First-principles data

r2SCAN shifted to the HSE06 gap gives Li4BeN2 (R-3m) an absorption threshold for vertical transitions at α = 1 μm⁻¹ of 3.95 eV, a calculated blueshift of the absorption onset from the bandgap of 0.91 eV, an absorption threshold for vertical transitions at α = 10 μm⁻¹ of 4.39 eV, a direct optical absorption coefficient α at λ = 589 nm of 0.00 per μm and an ideal solar cell efficiency η (thickness L = 0.5 μm, direct absorption) of 0.3 %.
r2SCAN+U gives MgFeV(P2O7)2 (P1) an elastic shear modulus of 41.9 GPa, an E of 103 GPa, a transverse contraction ratio of 0.23, a density ρ of 3.09 g/cc, a bulk modulus of 60.1 GPa and a universal anisotropy index (5G_V/GR + KV/KR − 6) of 0.69.
hybrid DFT (HSE06) gives Cu2CdGeTe4 (I-42m) a calculated bandgap of 0.7 eV.
DFT (r2SCAN) gives Y3PO3 (C2/m) a mean Bader basin volume V_Bader of Y of 13.7 Å3, a mean Bader basin volume V_Bader of P of 33.2 Å3 and a mean Bader basin volume V_Bader of O of 15.2 Å3.